Computed values

Sc4In2O9 in P-3c1, interstitial Mg | r²SCAN (remark: with one In atom pushed out of its site, with the framework broken) | E_bind (single Mg interstitial): -1.78 eV